## chalcopyrite CuGaS2 (I-42d), holes
PBEsol on HSE06 bands + SOC results
multivalley density of states effective mass (300 K): 0.87 m0
effective density of states (300 K): 2.0 ×10¹⁹ per cm³
modelled thermoelectric power at 1 × 10¹⁸ carriers/cm³ and 300 K: 440 uV/K
modeled maximum power factor at 300 K: 12 μW/(cm K²)
electronic part of the relative permittivity (ε_el): 6.80
total dielectric constant (electronic + ionic): 9.2